Computed values

PBEsol gives TiGeO4 (Pmc21) a cell volume (Z = 2) of 159.4 Å³.
PET-OMAD-S (machine-learned potential) predicts that In4AlAs5 (R3m) has a unit cell volume (hexagonal axes) of 814.5 Å³ and a number of formula units Z of 3.